First-principles data

We ran r²SCAN shifted to the HSE06 gap on ZnNiOS (P63mc) and found that its long-wavelength limit of the optical refractive index n∞ is 2.57, its optical permittivity ε_opt is 6.58, its n at 589 nm is 2.78, its long-wavelength refractive-index anisotropy is 0.092, its double refraction for 589 nm light is 0.162 and its νd is 7.7.
When C24H20N2O10Pb2 (P-1) is calculated with r²SCAN+rVV10 shifted to the HSE06 gap, the long-wavelength limit of the optical refractive index n∞ is 1.82, the optical permittivity ε_opt is 3.30, the n at 589 nm is 1.86, the long-wavelength refractive-index anisotropy is 0.174, the double refraction for 589 nm light is 0.196 and the νd is 24.